Crystal  Space group  Functional  Result
Cs<sub>5</sub>PtBi<sub>2</sub>  R-3m  r2SCAN+rVV10  cell volume V (hexagonal axes, Z = 3) 1068 Å³
Sr<sub>4</sub>Ca<sub>5</sub>MgTe<sub>10</sub>  R-3m  r²SCAN  cell volume V (hexagonal axes) 2032 Å³; number of formula units Z 3
V<sub>5</sub>MnFe<sub>4</sub>  P4/mmm  MACE-MPA-0 (machine-learned potential)  cell volume V 118.2 Å³; number of atoms in the cell 10
MgB<sub>4</sub>O<sub>7</sub> (magnesium tetraborate)  Cmcm  r²SCAN  cell volume V 361.9 Å³; number of atoms in the cell 48
HgGa<sub>4</sub>Sb<sub>4</sub>Te  I-4  r2SCAN+rVV10  cell volume V 594.8 Å³; number of atoms in the cell 20
Hf<sub>7</sub>AlN<sub>2</sub>  Fm-3m  r²SCAN  cell volume V 705.4 Å³; number of formula units Z 4
Cs<sub>3</sub>RbSe<sub>12</sub>  P1  GGA-PBEsol  cell volume V (16 atoms) 530.5 Å³
YZnPS  R-3m  r2SCAN+D3(BJ)  cell volume V (hexagonal axes) 519.3 Å³; number of atoms in the cell 24; volume per atom 21.64 Å³